Simulation summary

HSE06 run on K2H2Te [#15] finished: cell volume V (Z = 4) = 556.4 Å³, volume per atom = 27.82 Å³
r2SCAN run on Pd4Tm3Ge4 [#71] finished: cell volume V (Z = 2) = 398.6 Å³
PET-OMat-S (machine-learned potential) run on tetragonal ReCsO4 [#141] finished: cell volume V = 555.8 Å³, number of formula units Z = 4, volume per atom = 23.16 Å³
r2SCAN run on Ga2Zr [#63] finished: cell volume V = 219.8 Å³, number of formula units Z = 4